Calculated properties

- tetragonal Na4IrO4 (I4/m, #87): PET-OMAD-S (machine-learned potential) unit cell volume 236.7 Å³, number of atoms in the cell 18
- rhombohedral TaCo2Ni (R-3m, #166): r²SCAN cell volume V (hexagonal axes, Z = 9) 426.2 Å³
- LaPdGaAl2 (Imm2): r²SCAN unit cell volume (Z = 2) 202.8 Å³
- monoclinic ordered AlSe0.5S0.5 (P21/m, #11): r2SCAN+D3(BJ) volume of the unit cell 186.8 Å³, number of atoms in the cell 8, volume per atom 23.36 Å³
- orthorhombic NiAg2 (Immm, #71): EAM (force field) volume of the unit cell (6 atoms) 92.59 Å³
- InGa3AlAs2Sb3 (Cm): PET-MAD-S 1.6 (machine-learned potential) volume of the unit cell 548.4 Å³, number of formula units Z 2
- triclinic SrGaB2S5O (P1, #1): r²SCAN unit-cell volume (Z = 1) 191.1 Å³
- rhombohedral Eu3SnI8 (R-3m, #166): r2SCAN+rVV10 unit cell volume (hexagonal axes) 1540 Å³, number of atoms in the cell 36
- monoclinic YCI (C2/m, #12): r2SCAN+D4 unit cell volume 298.7 Å³, number of atoms in the cell 12
- monoclinic Au2HgSiS3Te (Cm, #8): MACE-MPA-0 (machine-learned potential) conventional cell volume 433.9 Å³, number of atoms in the cell 16
- D022 VAl3: PBE unit cell volume 118.0 Å³, number of formula units Z 2
- eta-Hf3N2 (R-3m, #166): r²SCAN conventional cell volume (hexagonal axes) 207.9 Å³, number of formula units Z 3, volume per atom 13.86 Å³